- Cs2 Hg1 Rb2 Sb2 in R-3m, no. 166: r2SCAN+rVV10 effective mass of electrons in the (001) plane 0.35 m₀, electron effective mass along [001] 0.22 m₀
- La2Co15Cu2 in R-3m: DFT-r2SCAN resistivity–mean free path product along the worst axis 19.4 ×10⁻¹⁶ Ω m², spin polarisation of the current 68 %
- Sr2Ca2In2N in I41/amd, (110) surface, 5.5 Å film: r2SCAN+D3(BJ)-ATM DOS within ~0.2 eV of EF 0.774 states/eV per atom
- Au3 Tm1 in Pmmn, no. 59: DFT (LDA) ΔHf -0.78 eV per atom
- C1 Te2 in P4₂/mnm, no. 136: r2SCAN+D4 calculated energy gap 0.94 eV
- F6 Rb2 Zr1 in P-3m1, no. 164, 1s core orbital of fluorine, reference: LiF, in space group 225: DFT-r2SCAN XPS binding energy shift -0.72 eV, initial-state contribution to the core-level shift 0.05 eV, final-state contribution to the core-level shift -0.77 eV
- kyawthuite (BiSbO₄) in C2/c, no. 15: DFT-r2SCAN convex hull distance ΔE_hull 61 meV per atom, cohesion energy 4.15 eV per atom, ρ_calc 8.11 g/cc, formation enthalpy with spin-orbit coupling -1.361 eV per atom
- Mg6 Pd1 in Cmcm, no. 63, (001) face, terminated by half a layer of Mg, with Mg beneath: DFT-r2SCAN vacuum work function 3.33 eV
- Cu1 O7 S2 in P-1, no. 2, 3 GPa: LDA+U largest local spin magnetic moment μ_spin 0.000 μB
- B1 SrO, using the r²SCAN-relaxed structure: DFT-HSE06 calculated minimum vertical gap between the valence and conduction bands 4.89 eV [expt.: smallest direct gap 5.79 eV (NaCl structure, 2 K, at X)]
- Pt2 Se3 Tl1 in P-3m1, no. 164, As_Se: r2SCAN with HSE06 band edges number of unpaired electrons in the +1 charge state 0.00, number of unpaired electrons in the 0 charge state 1, number of unpaired electrons in the -1 charge state 0.00
- RaB12H12 in P31c: r2SCAN shifted to the HSE06 gap long-wavelength index of refraction 1.74, high-frequency dielectric constant 3.02, n at 589 nm 1.77, long-wavelength Δn 0.001, birefringence at 589 nm 0.001, Vd 41
- ordered BeSiP₁.₅As₀.₅ in C2, no. 5: DFT-PBEsol Voigt–Reuss–Hill shear modulus 66.61 GPa, VRH Young's modulus 161.6 GPa, Poisson's ratio νH in the Hill approximation 0.213, longitudinal sound speed in the polycrystalline material 7.890 km s⁻¹, S-wave velocity of the polycrystalline material 4.764 km s⁻¹
- Na3 Np1 Te8 Y3 in R-3m, no. 166: DFT-HSE06 calculated minimum vertical gap between the valence and conduction bands 1.56 eV
- O8 Pt3 Sr2 in R-3m, no. 166, evaluated at temperature T = 300 K: DFT-r2SCAN phonon frequency below which 50% of the heat is carried 61 cm-1, phonon frequency below which 90% of the heat is carried 169 cm-1
- γ′-TaCo₃, Na_Ta, 1 of 8 replaced: DFT-r2SCAN DOS within ~0.4 eV of EF 1.013 states/eV per atom
- Al5 Mg4 in P6₃/mmc, no. 194: DFT-r2SCAN plasma energy 5.53 eV, root mean square (RMS) electron velocity on the Fermi surface 7.77 ×10⁵ m/s, bulk resistivity × electron mean free path 13.2 ×10⁻¹⁶ Ω m², lowest plasma frequency ωp 4.51 eV, maximum Drude plasma frequency 5.98 eV, electrical resistivity times electron mean free path (ρ·λ) for transport along the best axis 11.7 ×10⁻¹⁶ Ω m²
- Al1 Fe3 in Fm-3m, no. 225, under biaxial strain of +2% in the (111) plane: DFT-PBEsol cell volume per atom 11.7 Å^3/atom
- Al1 Fe1 H6 K1 in P312, no. 149: DFT-r2SCAN ⟨V_Bader⟩(K) 21.8 Å3, ⟨V_Bader⟩(Fe) 11.7 Å3, ⟨V_Bader⟩(Al) 4.6 Å3, ⟨V_Bader⟩(H) 9.1 Å3
- delafossite LaCuO₂ in R-3m, no. 166: DD-r2SCANH calculated energy gap 4.50 eV
- AgMg5O6 in C2/m: DFT-r2SCAN Curie–Weiss θ -60 K
- Fe2 Hg1 I8 Rb1 in P1, no. 1: r2SCAN+U+rVV10 convex hull distance ΔE_hull 88 meV per atom, ρ_calc 4.54 g/cc, formation enthalpy with spin-orbit coupling -0.498 eV per atom
- Al2 Co1 Ni1 in Pmma, no. 51, +2% biaxial strain parallel to (010), zero out-of-plane strain: EAM (force field) strain energy 10.87 meV per atom, half-trace of the in-plane stress tensor (compression negative) 7.514 GPa
- Gd2 O7 Si2 in P2₁/c, no. 14, (001) face, O-terminated, with O and GdO₂ beneath: DFT-r2SCAN surface energy γ 0.84 J/m²